Simulation summary

Q: What does r²SCAN+U give for orthorhombic BaCuV2O7 (space group #62)?
A: The ω_max(Γ) without LO-TO splitting is 1071 cm^-1, the strongest IR peak intensity normalized to the sum of all IR intensities is 33 %, the IR intensity of the strongest mode is 2838 km/mol per formula unit and the total IR intensity per unit volume is 54.70 km/mol per Å³.